Compound; Method; VBO (film − the substrate) [eV]; CBO (film − the substrate) [eV]
cubic Cs₂PbCl₆(111)/rhombohedral Sb₂Te₃(0001) heterostructure; r2SCAN+rVV10 with HSE06 band edges; -2.35; -0.139
cubic NaCl(100)/rhombohedral NaLuS₂(101̄4) heterostructure; r2SCAN+rVV10 with HSE06 band edges; -2.74; 0.703